DFT results

When the HP2-silicon(IV) sulfide (100) surface (P2₁/c) (2 S termination above Si) is calculated with r2SCAN, the surface formation energy is 0.46 J m⁻².

When mobile holes (h⁺) in SnZn₂SiP₄ (I4̄) is calculated with HSE06+SOC, the absolute Seebeck coefficient S(T = 900 K) at doping level N = 1e+18 cm⁻³ is 702 μV/K, the absolute Seebeck coefficient S(T = 900 K) at doping level N = 1e+19 cm⁻³ is 504 μV/K, the absolute Seebeck coefficient S(T = 900 K) at doping level N = 1e+20 cm⁻³ is 309 μV/K and the absolute Seebeck coefficient S(T = 900 K) at doping level N = 1e+21 cm⁻³ is 134 μV/K.

We ran r²SCAN+U on BaNi(PO4)2 (P-3) (at 300 K) and found that its median group velocity vg of the heat carriers in the most thermally resistive direction is 2.3 km/s and its τ_median of heat carriers along the axis of smallest κ is 10 ps.

When a neutral Au vacancy (site 3 of 5) in Ca4Au5Si3 (Cm) (36-atom cell, from the pure elements) is calculated with PBEsol, the defect formation energy is 1.61 eV.

When Al₅Ni₂Sr (Immm) is calculated with r2SCAN, the number of electrons in occupied 3d states per Ni atom is 8.9, the normalized first moment of the occupied Ni 3d projected density of states about EF is -2.28 eV, the number of electrons in occupied 3p states per Al atom is 2.3 and the normalized first moment of the occupied Al 3p projected density of states about EF is -3.20 eV.

We ran r²SCAN+SOC on monopotassium phosphate (P2₁/c) and found that its hole-band spin splitting is 0.00 meV, its spin-splitting parameter α of the valence band is 0.00 eV Å, its spin-orbit-induced spin splitting in the conduction band is 0.00 meV and its conduction-band spin-splitting coefficient α is 0.00 eV Å.

When Bi₄Te₃S₃ (R3m) is calculated with r²SCAN+SOC (remark: The undoped crystal's own electrons and holes change the coefficient by 10 μV/K or more up to 10¹⁹ per cm³ at 300 K, up to 10²⁰ at 600 K and up to 10²⁰ at 900 K, and the second set's often at heavier doping and lower temperature too. Those values, of which some even have their sign reversed, hang on the gap, and on giving electrons and holes the same relaxation time. r2SCAN usually makes a gap too narrow. HSE06 gives these bands a gap of 0.03 eV), the intrinsic σ/τ along the a axis at 300 K is 0.97 ×10¹⁸ per Ω m s, the intrinsic σ/τ along the a axis at 600 K is 2.7 ×10¹⁸ per Ω m s and the intrinsic σ/τ along the a axis at 900 K is 4.5 ×10¹⁸ per Ω m s.

We ran r2SCAN on RuCa₂N₂ (C2/m) and found that its bare plasma frequency ωpl is 1.01 eV, its Fermi velocity vF (rms) is 1.24 ×10⁵ m/s, its ρλ is 65.4 ×10⁻¹⁶ Ω m², its minimum plasma energy ħω_p is 0.93 eV, its maximum Drude plasma frequency is 1.07 eV and its ρλ along the most favorable axis is 59.0 ×10⁻¹⁶ Ω m².

When Ba₅Sb₂OTe (P4/mmm) is calculated with TASK, the theoretical E_gap is 1.68 eV.

When Pt₂Mg₂Ca (P4/mbm) is calculated with r2SCAN, the volume per atom is 18.1 Å³ per atom.

We ran r2SCAN on InSnSb (P63mc) (+2.4% uniaxial strain along [0001]) and found that its lowest q = 0 optical phonon frequency ν_opt (minus sign if imaginary) is 43.55 cm^-1.

We ran HSE06+SOC on electrons in Cs2LiScI6 (P-3m1) and found that its absolute Seebeck coefficient S(T = 900 K) at doping level N = 1e+18 cm⁻³ is -759 μV/K, its absolute Seebeck coefficient S(T = 900 K) at doping level N = 1e+19 cm⁻³ is -561 μV/K, its absolute Seebeck coefficient S(T = 900 K) at doping level N = 1e+20 cm⁻³ is -364 μV/K and its absolute Seebeck coefficient S(T = 900 K) at doping level N = 1e+21 cm⁻³ is -174 μV/K.

We ran r2SCAN on La2MnCu3Ge4 (P-4m2) and found that its magnetization is 0.25 T and its Fermi-level spin polarization is 42 %.

When MnBe₂BaF₈ (C2/m) is calculated with r²SCAN+U, the distance to the convex hull is 36 meV/atom and the D_calc is 3.56 g/cm3.

We ran r²SCAN+U on FeMg₃₀CaO₃₂ (P4/mmm) and found that its average QTAIM charge of Ca is 1.48 e, its average QTAIM charge of Mg is 1.74 e, its average QTAIM charge of Fe is 1.39 e and its average QTAIM charge of O is -1.72 e.

When RbCd4P2As (P4/mmm) is calculated with r²SCAN+SOC, the volume per atom is 26.2 Å³ per atom.